| Crystal | Symmetry | System | Method | Result |
|---|---|---|---|---|
| Sr2YNbO6 | C2/m, No. 12 | - | r²SCAN | principal EFG component V_zz at the Sr site -5.17 ×10²¹ V/m²; asymmetry parameter η of the Sr EFG tensor 0.56; unsigned quadrupole coupling constant (QCC) of Sr 38.1 MHz; maximum strontium nuclear quadrupole resonance (NQR) frequency 6.19 MHz; principal EFG component V_zz at the Y site -3.05 ×10²¹ V/m²; asymmetry parameter η of the Y EFG tensor 0.25 |
| SmAlO3 | Pnma, No. 62 | - | HSE | HSE06 BTE lattice thermal conductivity κ_L in the best-conducting direction at 300 K 10.22 W/m·K |
| Ta3WTe2S6 | Imm2, No. 44 | - | r²SCAN+rVV10 | Ta 5d orbital occupancy per atom 4.0; W 5d orbital occupancy per atom 4.8; W 5d-band center vs. E_F (occupied states) -3.19 eV; Te 5s orbital occupancy per atom 1.8; Te 5s-band center vs. E_F (occupied states) -11.10 eV; Te 5p orbital occupancy per atom 4.0 |
| Rh2PtIn3 | P-3m1, No. 164 | - | r²SCAN | calculated SOC-corrected band gap 0.00 eV |
| NaInGe | F-43m, No. 216 | - | r²SCAN | In 5s orbital occupancy per atom 1.2; In 5s-band center vs. E_F (occupied states) -5.82 eV; In 5p orbital occupancy per atom 1.9; In 5p-band center vs. E_F (occupied states) -3.23 eV; Ge 4s orbital occupancy per atom 1.4; Ge 4s-band center vs. E_F (occupied states) -8.55 eV |
| Bi2TeS2 | R3m, No. 160 | N incorporated on the S sublattice (NS), 3a site (0, 0, 0.83), most favorable growth conditions for the defect | r²SCAN+rVV10 with HSE06 band edges | energy of defect formation with the Fermi level at the gap centre 2.99 eV |
| Rb3MnF5 | I4/mcm, No. 140 | - | r²SCAN+U shifted to the HSE06 gap | photon energy hν at the 1 per micron onset of direct absorption 6.12 eV; calculated absorption onset relative to the band gap 0.82 eV; photon energy hν at the 10 per micron onset of direct absorption 8.64 eV; linear absorption coefficient (direct transitions, 589 nm) 0.00 per μm; ideal solar conversion efficiency of a 0.5 micron thick PV cell without phonon-assisted absorption 0.0 % |
| Lu5Pb3 | P63/mcm, No. 193 | - | r²SCAN | d_NN(Lu–Pb) 3.02 Å |
| La4Pd3Cu | Pmm2, No. 25 | - | r²SCAN | N(E_F) 0.86 per eV per atom |
| TlBi2ScO6 | R3 | - | HSE | calculated minimum direct band gap 3.83 eV; calculated SOC-corrected band gap 3.49 eV; calculated smallest direct gap including spin–orbit coupling (SOC) 3.65 eV |
| Li2B6O9F2 | Cc, No. 9 | - | r²SCAN | enthalpy of formation -2.7 eV/atom |
| BiAsSe3 | R3m | at 3 GPa | DFT-LDA | frequency of the lowest Γ-point optical mode (negative values denote imaginary frequencies) 61.70 1/cm |